Computed values

r2SCAN predicts that rhombohedral Be3HgS2Te2 in R3m has an average electron effective mass of 0.24 mₑ.
revTPSS gives trigonal CaZn2N2 in P-3m1 an average electron effective mass of 0.10 mₑ.
In the lab, SiC (phase not stated) shows an electron mass of 0.6 m_e (mean value). r2SCAN predicts that hexagonal silicon carbide in P-6m2 has an average electron effective mass of 0.38 mₑ.
PBEsol gives scheelite-type zirconium orthosilicate (remark: doubtful) an average electron effective mass of 3.44 mₑ.
LDA predicts that orthorhombic K3RbSeTe4 in Imm2 (remark: doubtful) has an average electron effective mass of 0.97 mₑ.
PBEsol gives rhombohedral CdCS3 in R-3c an average electron effective mass of 0.49 mₑ.
PBE predicts that rhombohedral ScY2GaN4 in R-3m has an average electron effective mass of 0.31 mₑ.
GLLB-SC predicts that cubic ordered Ga0.75Al0.25P in P-43m (on the lattice of Ga3AlAs4) has an average electron effective mass of 0.12 mₑ.
Experiment gives ZnS (F-43m) an electron mass of 0.3 m_e (zincblende, 298 K). PBEsol gives sphalerite (zinc(II) sulfide) an average electron effective mass of 0.17 mₑ.
r2SCAN predicts that trigonal GaBNP in P3m1 (-1.5% biaxial strain in the (0001) plane) has an average electron effective mass of 0.24 mₑ.
r2SCAN predicts that trigonal TiSiC2 in P3m1 (remark: doubtful) has an average electron effective mass of 0.30 mₑ.
When GaP (F-43m) is measured, the electron mass is 0.25 m_e (n-type, cyclotron mass, B along [100], pulsed-field cyclotron resonance). PBE predicts that zinc-blende GaP in F-43m (+0.5% biaxial strain in the (001) plane) has an average electron effective mass of 0.34 mₑ.
AM05 gives antifluorite sodium selenide an average electron effective mass of 0.24 mₑ.
PBE predicts that hexagonal yttrium(III) oxide in P-3m1 has an average electron effective mass of 0.79 mₑ.
When SiO2 (amorphous) is measured, the electron mass is 0.5 m_e (film, tunnelling effective mass, thermally grown thin oxide, Fowler-Nordheim tunnelling). LDA gives α-quartz silicon dioxide in P3_121 (+1% biaxial strain in the (0001) plane) an average electron effective mass of 0.62 mₑ.
PW91 gives Na4Sb4Se7S in R3m an average electron effective mass of 0.18 mₑ.